Calculated properties

| compound | space group | functional | result |
|---|---|---|---|
| MgB2 (0001) deposited on TmTl (111) | - | r²SCAN+rVV10 | work of separation per unit area 3.35 J m-2; shortest nearest-neighbour distance across the interface 2.63 angstrom; contact potential difference 1.76 eV |
| ordered Ga0.8Al0.2N | I-4 | r²SCAN+rVV10 | rigidity modulus 115 GPa; tensile modulus 291 GPa |
| Np2PbRb2Se6 | C2/m | r²SCAN+rVV10 | net magnetic moment μ 0.0 μB/atom |
| In4Te2SeS | R3m | LDA | formation energy per atom -0.4 eV/atom |